## ordered Ba2Mg0.5Cd0.5 [P4/mmm, tetragonal]
HSE06 results
cell volume: 296.8 Å³
number of atoms in the cell: 6
volume per atom: 49.47 Å³

## Nb1 Ru6 Si4 W1 [I4/mmm, tetragonal]
r²SCAN results
conventional cell volume (Z = 2): 318.2 Å³

## Ge [P6_3/mmc, hexagonal]
PBE results
volume of the unit cell (4 atoms): 77.49 Å³
volume per atom: 19.37 Å³

## spinel CoRh2O4
r2SCAN+U results
unit cell volume (56 atoms): 619.9 Å³
volume per atom: 11.07 Å³

## As1 Pd2 Te1 [P-6m2, hexagonal]
PBEsol results
volume of the unit cell (4 atoms): 76.48 Å³

## CuAgS2C2O6F6 [R3]
HSE06+D3(BJ) results
unit cell volume (hexagonal axes): 746.4 Å³
number of formula units Z: 3

## CuHg2InTe4 [I-42m]
LDA results
cell volume V: 494.6 Å³
number of atoms in the cell: 16
volume per atom: 30.91 Å³

## Hf3 N4 Sc2 [P-3m1, trigonal]
PBEsol results
volume of the conventional unit cell (Z = 1): 112.7 Å³